[r²SCAN+D3(BJ)] Ba2SrCaO4 (P2/m): unit cell volume = 144.3 Å³, number of formula units Z = 1
[PET-OMAD-S (machine-learned potential)] SnCd3Se2Te2 (C2/m, #12): unit cell volume = 408.1 Å³, number of formula units Z = 2
[AM05] 3R-AgInO2: unit cell volume (hexagonal axes, Z = 3) = 180.2 Å³
[DFT-r2SCAN] ZrWGe4 (P6_422, #181): unit cell volume (Z = 3) = 295.4 Å³
[DFT-r2SCAN] In5Al3P8 (R3m, #160): unit cell volume (hexagonal axes, 48 atoms) = 1138 Å³, volume per atom = 23.72 Å³
[PET-OMAD-S (machine-learned potential)] antiperovskite Sc3TlC: unit cell volume = 91.04 Å³, number of atoms in the cell = 5
[DFT-PBEsol] ZnCd3Se2Te2 (Cmm2, #35): unit cell volume (16 atoms) = 471.1 Å³
[DFT-PBEsol] YPdP (F-43m, #216): unit cell volume (12 atoms) = 235.7 Å³, volume per atom = 19.64 Å³
[PET-MAD-S 1.6 (machine-learned potential)] NbW2MoSi8 (P2/m): unit cell volume (Z = 1) = 163.0 Å³
[DFT-r2SCAN] Sr2SiF8 (C2/m, #12): unit cell volume = 310.6 Å³, number of atoms in the cell = 22
[DFT-r2SCAN] Sc3Ni13B2 (P6/mmm, #191): unit cell volume = 212.4 Å³, number of formula units Z = 1
[PET-OMat-S (machine-learned potential)] In2AlAsSb2 (F222, #22): unit cell volume (Z = 4) = 605.2 Å³
[r²SCAN+rVV10] In2SnGeTe4 (P2/m, #10): unit cell volume = 234.4 Å³, number of atoms in the cell = 8
[DFT-r2SCAN] PtPdSi (Amm2, #38): unit cell volume = 258.3 Å³, number of formula units Z = 6, volume per atom = 14.35 Å³
[DFT-PBEsol] vacancy-ordered double perovskite Cs2SnCl6: unit cell volume = 1101 Å³, number of formula units Z = 4
[MACE-MPA-0 (machine-learned potential)] Ag6SnSO8 (I41/amd): unit cell volume = 979.7 Å³, number of atoms in the cell = 64
[r²SCAN+rVV10] Pb2ZrNbO6 (R3m): unit cell volume (hexagonal axes, Z = 3) = 417.6 Å³, volume per atom = 13.92 Å³
[PBE+U] CoV2P2O10 (P2_1/c, #14): unit cell volume = 353.7 Å³, number of atoms in the cell = 30
[DFT-PBEsol] PtNiF2 (R-3m): unit cell volume (hexagonal axes, 12 atoms) = 183.1 Å³
[r²SCAN+rVV10] Sc2S3 (Fddd, #70): unit cell volume = 1684 Å³, number of formula units Z = 16
[DFT-PBEsol] Sc3Pt2In (P4/mmm): unit cell volume = 113.1 Å³, number of atoms in the cell = 6
[DFT-r2SCAN] Al3B2N3As2 (R3m, #160): unit cell volume (hexagonal axes) = 379.5 Å³, number of atoms in the cell = 30
[PET-OMAD-S (machine-learned potential)] CaAl2Sb2 (R-3m, #166): unit cell volume (hexagonal axes) = 417.4 Å³, number of formula units Z = 3
[DFT-r2SCAN] GaInAl2N4 (C2/m, #12): unit cell volume (16 atoms) = 154.8 Å³
[PET-OMat-S (machine-learned potential)] Ru4Ge3C (R3): unit cell volume (hexagonal axes, 24 atoms) = 331.1 Å³, volume per atom = 13.79 Å³
[DFT-r2SCAN] Rh3Cu7 (Cm, #8): unit cell volume (20 atoms) = 245.8 Å³
[DFT-r2SCAN] Sc3Zr2S8 (C2/m): unit cell volume (Z = 2) = 564.2 Å³
[r²SCAN+D4] TeO2Cl2 (Cmce, #64): unit cell volume (Z = 4) = 391.2 Å³
[DFT-r2SCAN] Zr6TiIn5 (P2/m, #10): unit cell volume (12 atoms) = 261.6 Å³, volume per atom = 21.80 Å³
[r²SCAN+rVV10] C2H5NS (P2_1/c, #14): unit cell volume = 723.6 Å³, number of formula units Z = 8, volume per atom = 10.05 Å³
[DFT (LDA)] LaCu2In (Fm-3m, #225): unit cell volume = 301.4 Å³, number of formula units Z = 4
[GFN1-xTB (tight binding)] In2Ga2AlP4As (Cm): unit cell volume (20 atoms) = 469.3 Å³